Computed values

According to rMS-RPBEl, BaMg₂PtAu (I4mm) has a conventional cell volume (Z = 2) of 243.5 Å³. At the PBE+D2 level, ZrCl4 (P2/c) shows a unit-cell volume (Z = 2) of 282.3 Å³. According to rev-vdW-DF2, CrP2Se6 (R3) has a volume of the unit cell (hexagonal axes, 27 atoms) of 649.2 Å³. According to PBEsol, AgZnSbO₄ (I4̄) has a cell volume V (14 atoms) of 226.0 Å³. At the r2SCAN level, Cs₂Na₃(CN₂)₂(N₃) (Fmm2) shows a unit cell volume of 918.4 Å³ and a number of formula units Z of 4. According to r2SCAN, Li₆PCl₃ (C2/m) has a unit cell volume (Z = 2) of 383.8 Å³. At the r2SCAN level, K₂In₂SnO₆ (C2/m) shows a volume of the unit cell of 340.8 Å³ and a number of atoms in the cell of 22. At the r2SCAN level, YNi₄Ge (Cmmm) shows a volume of the conventional unit cell of 164.7 Å³ and a number of atoms in the cell of 12. According to SevenNet-l3i5 (machine-learned potential), Ba₂TiMnO₆ (P4/mmm) (remark: not the ground state) has a unit cell volume of 129.8 Å³ and a number of formula units Z of 1. According to r2SCAN, Cu3Co2IrO6 (C2/m) has a cell volume V of 253.9 Å³, a number of atoms in the cell of 24 and a volume per atom of 10.58 Å³. At the EAM (force field) level, CoAg2Cu (R3m) shows a unit cell volume (hexagonal axes, 12 atoms) of 174.9 Å³ and a volume per atom of 14.57 Å³. At the LDA level, NaSe (Cmce) shows a cell volume of 354.8 Å³ and a number of atoms in the cell of 16. According to r2SCAN, NdAu2Si2 (I4/mmm) has a cell volume V (10 atoms) of 190.1 Å³. At the r2SCAN level, Sr₃CaTiO₆ (R3̄c) shows a unit cell volume (hexagonal axes, 66 atoms) of 941.2 Å³. According to SCAN, In₂Ga₂As₃P (P3m1) has a cell volume V of 198.4 Å³ and a number of formula units Z of 1. At the r2SCAN level, NaAs (P2₁/c) shows a cell volume V (16 atoms) of 374.6 Å³ and a volume per atom of 23.41 Å³. At the r2SCAN level, Mg3Pd2Te (I4/mmm) shows a unit cell volume (Z = 4) of 505.0 Å³. According to PBE0, Ga₂CrN₃ (C2/m) has a conventional cell volume of 110.5 Å³ and a number of formula units Z of 2. At the r2SCAN level, K₆Ca₄Mn₁₀Sn₃Sb₇ (P4mm) shows a cell volume (Z = 1) of 829.2 Å³. According to r2SCAN+D4, LaSeO₃F (P2₁/m) has a cell volume V of 229.2 Å³ and a number of formula units Z of 2. At the B3LYP level, InGa3AlP5 (R3m) shows a unit cell volume (hexagonal axes) of 666.5 Å³ and a number of formula units Z of 3. At the r2SCAN level, BaCaMgMoO₆ (F4̄3m) shows a unit cell volume (Z = 4) of 501.5 Å³. At the r2SCAN+rVV10 level, CeYGa₂Br₂ (P3m1) shows a cell volume of 162.1 Å³, a number of atoms in the cell of 6 and a volume per atom of 27.02 Å³. At the r2SCAN level, LaMgRh2 (P4/mmm) shows a unit cell volume (Z = 1) of 74.76 Å³.